Calculated properties

Calculations on AgTaO3 (space group R-3c) with SevenNet-l3i5+D3(BJ) (machine-learned potential) yield a unit cell volume (hexagonal axes) of 367.8 Å³ and a number of atoms in the cell of 30. With DFT-r2SCAN, we obtain for Ra2MgF6 (space group Fm-3m) a volume of the unit cell (36 atoms) of 572.0 Å³. With r2SCAN+U, we obtain for Ni7UO16B4 (space group Pnnm, no. 58) a volume of the conventional unit cell of 534.2 Å³ and a number of formula units Z of 2. Calculations on intermetallic YNiAl (space group P-62m, no. 189) with DFT-r2SCAN yield a volume of the conventional unit cell (Z = 3) of 162.5 Å³. With DFT-PBEsol, we obtain for SnGeSi4 (space group Imm2, no. 44) a conventional cell volume of 271.0 Å³ and a number of formula units Z of 2. Calculations on lanthana (space group R-3, no. 148) with PET-OMAD-S (machine-learned potential) yield a volume of the unit cell (hexagonal axes, Z = 6) of 566.8 Å³. With MACE-MPA-0 (machine-learned potential), we obtain for La2Ir2Au (space group P2/m) a unit cell volume (5 atoms) of 119.3 Å³. Calculations on Mg3CdS4 (magnesium cadmium sulfide) (space group Pm-3m, no. 221) with DFT-PBE yield a volume of the conventional unit cell of 150.1 Å³ and a number of formula units Z of 1. With N12, we obtain for MoTaNb4Zr2Ge4 (space group I4mm, no. 107) a conventional cell volume (Z = 2) of 412.5 Å³ and a volume per atom of 17.19 Å³. Calculations on BaSrNi2O6 (barium strontium nickel oxide) (space group P-6m2, no. 187) with PET-OMAD-S (machine-learned potential) yield a cell volume V of 123.8 Å³ and a number of atoms in the cell of 10. With DFT-r2SCAN, we obtain for Pb4Se2STe (space group Cm, no. 8) a volume of the conventional unit cell of 479.9 Å³ and a number of formula units Z of 2. With DFT-r2SCAN, we obtain for MgNi3Ge2 (magnesium nickel germanide) (space group P6/mmm, no. 191) a conventional cell volume (Z = 1) of 83.10 Å³. With DFT-r2SCAN, we obtain for LiRuGe (space group P4/nmm) a volume of the conventional unit cell of 99.12 Å³ and a number of atoms in the cell of 6. With r2SCAN+U, we obtain for Ho2Cu2O5 (holmium copper oxide) (space group Pna2_1, no. 33) a unit cell volume of 464.0 Å³ and a number of formula units Z of 4. Calculations on MgZnGe2O6 (space group Cm) with rigid-ion Morse (force field) yield a volume of the unit cell of 218.8 Å³ and a number of formula units Z of 2. Calculations on CuNiF5 (copper nickel fluoride) (space group P-1, no. 2) with DFT-r2SCAN yield a cell volume of 81.97 Å³ and a number of formula units Z of 1. Calculations on ScZr2Si3 (space group Cmcm) with DFT-PBE yield a volume of the conventional unit cell (24 atoms) of 427.7 Å³. Calculations on C6H11F6N2P (space group P2_1/c, no. 14) with PET-OMat-S+D3(BJ) (machine-learned potential) yield a unit cell volume of 997.1 Å³ and a number of formula units Z of 4. With PET-MAD-S 1.6 (machine-learned potential), we obtain for ferroelectric lithium tantalate a unit-cell volume (hexagonal axes) of 314.2 Å³ and a number of formula units Z of 6. With PET-OMat-S (machine-learned potential), we obtain for Mg3Zn2S5 (magnesium zinc sulfide) (space group R3m, no. 160) a volume of the unit cell (hexagonal axes) of 657.2 Å³ and a number of formula units Z of 3. Calculations on Mg2MnWO6 (space group P-1) with r2SCAN+U yield a unit cell volume (20 atoms) of 225.4 Å³ and a volume per atom of 11.27 Å³. Calculations on Ba2PdAgC (barium palladium silver carbide) (space group P4/mmm, no. 123) with DFT (LDA) yield a unit cell volume of 126.5 Å³ and a number of formula units Z of 1. With r2SCAN+U, we obtain for Ca2TaWO6 (calcium tantalum tungsten oxide) (space group P2_1/c, no. 14) a volume of the unit cell (Z = 2) of 245.4 Å³. With DFT (LDA), we obtain for CuInSnO4 (space group Imma) a cell volume V of 348.4 Å³ and a number of formula units Z of 4.